Computed values

1. 2H-tungsten disulphide, tungsten vacancy defect: r²SCAN+rVV10 with HSE06 band edges transition level ε(-2/-3) measured from the VBM 1.58 eV, transition level ε(-2/-3) measured down from the CBM 0.08 eV
2. epsilon-silver vanadium oxide, interstitial oxygen: r²SCAN with HSE06 band edges (remark: further charges may be stable) transition level ε(+1/0) measured from the VBM 1.02 eV, transition level ε(+1/0) measured down from the CBM 0.87 eV, transition level ε(0/-2) measured from the VBM 1.76 eV, transition level ε(0/-2) measured down from the CBM 0.13 eV